- B1 scandium antimonide: PBE volume of the conventional unit cell 203.3 Å³, number of atoms in the cell 8, volume per atom 25.42 Å³
- AlN2Sc (space group P3m1, trigonal): PBE volume of the conventional unit cell 50.24 Å³, number of formula units Z 1, volume per atom 12.56 Å³
- CaZnCd2F8 (space group Immm): PET-OMat-S (machine-learned potential) volume of the conventional unit cell 365.0 Å³, number of atoms in the cell 24
- ordered InP0.8Sb0.2 (space group R3m, rhombohedral): GFN1-xTB (tight binding) volume of the conventional unit cell (hexagonal axes, 30 atoms) 836.4 Å³
- B2 MnPd (space group Pm-3m): SevenNet-l3i5 (machine-learned potential) (remark: not the ground state) volume of the conventional unit cell 30.59 Å³, number of atoms in the cell 2
- tr3-calcium disilicide: r²SCAN+rVV10 volume of the conventional unit cell (hexagonal axes) 200.2 Å³, number of atoms in the cell 9
- CS2 (space group Pnma): HSE06+D3 volume of the conventional unit cell (Z = 4) 357.9 Å³
- BeSiP2 (space group Pna21): r2SCAN volume of the conventional unit cell 267.3 Å³, number of formula units Z 4, volume per atom 16.71 Å³
- Cd2SnGeP4 (space group I-4): r²SCAN+rVV10 volume of the conventional unit cell 379.1 Å³, number of formula units Z 2, volume per atom 23.70 Å³
- MgPt6Ta (space group Cmmm, orthorhombic): PBEsol volume of the conventional unit cell (16 atoms) 244.4 Å³
- Nb2SSe (space group Pmm2, orthorhombic): MS-PBEl volume of the conventional unit cell 66.53 Å³, number of formula units Z 1, volume per atom 16.63 Å³
- InKSe2 (space group I-42d, tetragonal): PET-OMat-S+D3(BJ) (machine-learned potential) volume of the conventional unit cell (16 atoms) 508.4 Å³, volume per atom 31.77 Å³